Compound	Space group	System	Method	Result
high-pressure clinoenstatite (magnesium metasilicate)	-	evaluated at temperature T = 600 K	r2SCAN	κ_L along a 5.1 W/(m K); lattice thermal conductivity along [010] 4.7 W/(m K); lattice part of the thermal conductivity along c 8.4 W/(m K)
zinc titanium nitride	#122	free carriers (electrons)	HSE06 + spin-orbit coupling	maximum S²σ/τ at 300 K 3.4 ×10¹⁰ W/(m K² s); maximum S²σ/τ at 600 K 9.3 ×10¹⁰ W/(m K² s); maximum S²σ/τ at 900 K 16 ×10¹⁰ W/(m K² s)